DFT results

Compound	Symmetry	Theory	Remark	Result
rhombohedral Co4Fe2TiSi	R-3m, No. 166	DFT-r2SCAN	-	cell volume V (hexagonal axes) 277.9 Å³; number of atoms in the cell 24
α-calcium pentafluoroaluminate	C2/c, No. 15	DFT-r2SCAN	-	unit cell volume 365.4 Å³; number of atoms in the cell 28
monoclinic WCuS4	P2/c, No. 13	DFT-r2SCAN	-	cell volume 220.8 Å³; number of formula units Z 2
NiGaAl2	P42/mnm	DFT-PBE	-	volume of the unit cell 252.2 Å³; number of formula units Z 4; volume per atom 15.76 Å³
zinc telluride	-	rev-vdW-DF2	-	volume of the unit cell 231.4 Å³; number of formula units Z 4; volume per atom 28.92 Å³
WC-type tungsten mononitride	-	DFT (LDA)	-	cell volume V (Z = 1) 19.68 Å³; volume per atom 9.839 Å³
hexagonal Cu2Nb	P6/mmm, No. 191	DFT-r2SCAN	-	volume of the unit cell (Z = 1) 40.64 Å³; volume per atom 13.55 Å³
orthorhombic phosphorus trifluoride	Ama2, No. 40	rev-vdW-DF2	doubtful: two programs disagree under rev-vdW-DF2	volume of the conventional unit cell (Z = 4) 270.9 Å³
Ba2MgZnS4	Cm	r2SCAN+rVV10	-	cell volume 403.5 Å³; number of formula units Z 2
cubic ZnLi2Ge	F-43m, No. 216	B3LYP	-	unit cell volume 237.4 Å³; number of atoms in the cell 16
rhombohedral Ti3WC4	R-3m, No. 166	GFN1-xTB (tight binding)	-	volume of the unit cell (hexagonal axes, Z = 3) 229.4 Å³
monoclinic AuAgSr4O4F2	C2/m, No. 12	DFT-HSE06	-	cell volume 466.1 Å³; number of atoms in the cell 24; volume per atom 19.42 Å³
orthorhombic AlGa3P3As	Pmm2, No. 25	LAK	-	unit cell volume 173.2 Å³; number of atoms in the cell 8
monoclinic Nb2Mg2O7	C2/m, No. 12	DFT-HSE06	-	unit-cell volume 296.4 Å³; number of formula units Z 2; volume per atom 13.47 Å³
triclinic U3O10H2	P-1, No. 2	DFT-r2SCAN	-	unit cell volume (Z = 1) 216.6 Å³
trigonal VReS3Te	P3m1, No. 156	rVV10	-	unit cell volume 122.0 Å³; number of atoms in the cell 6
cubic VTa3C4	Pm-3m, No. 221	DFT-PBEsol	-	cell volume (8 atoms) 84.00 Å³; volume per atom 10.50 Å³
monoclinic FeSr3O6	P21/c, No. 14	DFT-r2SCAN	-	cell volume 279.4 Å³; number of atoms in the cell 20
cubic ordered Hf0.5Zr0.5Ni3	Fm-3m, No. 225	DFT-PBEsol	-	conventional cell volume 401.6 Å³; number of atoms in the cell 32
trigonal zinc titanium nitride	P3m1, No. 156	DFT-PBEsol	-	unit cell volume 41.68 Å³; number of atoms in the cell 4
tetragonal Cu6ZrSc	P4/mmm, No. 123	DFT-PBEsol	-	unit cell volume 114.2 Å³; number of atoms in the cell 8; volume per atom 14.27 Å³
Na2CaNI	P4/mmm	DFT-PBE	-	cell volume (Z = 1) 116.6 Å³
tetragonal Si7C	P-4m2, No. 115	SevenNet-l3i5 (machine-learned potential)	-	unit cell volume 141.8 Å³; number of atoms in the cell 8
hexagonal Pd3CoSr4As4	P63/mmc, No. 194	DFT-PBEsol	-	unit cell volume 540.7 Å³; number of atoms in the cell 24; volume per atom 22.53 Å³